| Crystal | Space group | Case | Theory | Remark | Result |
|---|---|---|---|---|---|
| tetragonal O5 Sc2 Sr3 Te1 | P4/mmm | - | evGW0@PBEsol | - | strong-absorption onset (α = 10 μm⁻¹) 4.860 eV; 589 nm reflectivity 13.32 %; n(589 nm) 2.149; extinction coefficient at 589 nm 0.000; n(193 nm) 2.376; extinction coefficient at 193 nm 1.179 |
| RbTl3F6 | P21/c | - | r²SCAN | - | distance to the convex hull 8 meV atom⁻¹; atomisation energy per atom 3.43 eV/atom; mass per unit volume 6.58 g/cm3; formation energy with SOC -2.148 eV/atom |
| bulk 2H-WS2 | P63/mmc | diffusion of interstitial Cu, q=+1 | r²SCAN | - | migration barrier within the (0 0 1) plane 0.47 eV |
| tetragonal Al2 C1 S1 | I-42d | at 600 K | r²SCAN | - | phonon frequency below which 50% of the heat is carried for a grain size of 100 nm 157 cm^-1; phonon frequency below which 90% of the heat is carried for a grain size of 100 nm 288 cm^-1 |
| tetragonal Nb2 Ni2 Pt1 | P4/mbm | - | r²SCAN | - | ΔEf -0.4 eV/atom |
| monoclinic C10H24BrN2NaO5 | C2 | hole-type charge carriers | r2SCAN + SOC | The holes are so heavy that they may hop rather than move in bands, which the calculation assumes | S at carrier concentration 1e+18 cm⁻³ and T = 300 K 774 uV/K; S at carrier concentration 1e+19 cm⁻³ and T = 300 K 576 uV/K; S at carrier concentration 1e+20 cm⁻³ and T = 300 K 377 uV/K; S at carrier concentration 1e+21 cm⁻³ and T = 300 K 173 uV/K |
| X2 phase Y2SiO5 | - | (10-1) facet, O-terminated, with O and Y beneath | r²SCAN | - | γ_surf 1.1 J/m^2 |
| KTlCaBr6 | P-31c | - | r2SCAN+rVV10 | - | distance to the convex hull 24 meV atom⁻¹; atomisation energy per atom 3.06 eV/atom; mass per unit volume 4.02 g/cm3; formation energy with SOC -1.447 eV/atom |